{"compound": "wurtzite cadmium telluride", "method": "PBE", "unit cell volume (4 atoms) [Å³]": 143.6}
{"compound": "VIr", "space_group": "Pm-3m, no. 221", "method": "WC", "unit cell volume (Z = 1) [Å³]": 27.63}